Crystal & Symmetry & Case & Theory & Remark & Result \\
\hline
AgAuF6 & R-3 & electrons & HSE06 with spin–orbit coupling & - & Seebeck coefficient at 300 K and a carrier concentration of 1e+18 cm⁻³ -672 μV/K; Seebeck coefficient at 300 K and a carrier concentration of 1e+19 cm⁻³ -473 μV/K; Seebeck coefficient at 300 K and a carrier concentration of 1e+20 cm⁻³ -277 μV/K; Seebeck coefficient at 300 K and a carrier concentration of 1e+21 cm⁻³ -101 μV/K \\
Ni$_2$Y$_4$C$_5$ & Pmm2 & - & r²SCAN & - & worst-axis ρ$_{0λ}$ 234 ×10⁻¹⁶ Ω m² \\
SrPd$_5$(0001)/Sc$_3$InN(100) stack, lattice match 3 & - & - & r2SCAN+rVV10 & - & W$_{sep}$ 4.11 J/m^2; closest atomic contact across the interface 2.16 Å; contact potential difference 1.75 eV \\
GaFe$_5$Ti$_4$ & P4/mmm & - & LDA & - & average DOS within approximately ±0.2 eV of the Fermi level 0.442 states/eV per atom \\
IrSi$_2$ & P4/mbm & - & r²SCAN & - & formation energy per atom -0.5 eV/atom \\
MgZrCuZn & F-43m & - & r²SCAN & - & avg. Bader vol. (Mg) 5.8 Å^3; avg. Bader vol. (Zr) 16.2 Å^3; avg. Bader vol. (Cu) 22.2 Å^3; avg. Bader vol. (Zn) 22.5 Å^3 \\
UBa$_2$Rb$_3$O$_6$ & C2/m & - & r2SCAN+U & - & formation energy per atom -2.7 eV/atom \\
Bi(01-12) contact to Zn$_2$SiO$_4$(11-20) & - & - & r2SCAN+rVV10 with HSE06 band edges & this method failed a lab check: a barrier's change between two metals on one substrate & Schottky barrier height for electrons 1.33 eV; Schottky barrier height for holes 3.52 eV \\
CuBr$_2$·4H$_2$O & P2$_1$/c & - & r2SCAN+U+rVV10 & - & Cu 3d PDOS per atom integrated over occupied states 9.3; copper 3d band centre (filled states only, valence band top at zero) -3.57 eV; O 2p PDOS per atom integrated over occupied states 5.0; oxygen 2p band centre (filled states only, valence band top at zero) -5.20 eV; H 1s PDOS per atom integrated over occupied states 0.4; hydrogen 1s band centre (filled states only, valence band top at zero) -7.92 eV \\
CaCrGe3 & P63/mmc & - & r²SCAN & - & Cr 3d PDOS per atom integrated over occupied states 5.1; occupied Cr 3d band center relative to the Fermi level -2.04 eV; Ge 4s PDOS per atom integrated over occupied states 1.5; occupied Ge 4s band center relative to the Fermi level -8.61 eV; Ge 4p PDOS per atom integrated over occupied states 3.1; occupied Ge 4p band center relative to the Fermi level -2.94 eV \\
Ba2SmBiO6 & R-3 & - & r²SCAN & - & electron effective mass in the ab plane 0.48 m₀; m$_e$* along c 0.50 m₀ \\
MgSc$_3$C & Pm-3m & - & r²SCAN & - & theoretical density 2.91 g/cc; energy above the convex hull of competing phases -27 meV atom⁻¹; E$_{coh}$ per atom 4.68 eV/atom; N(E$_F$) 0.47 per eV per atom \\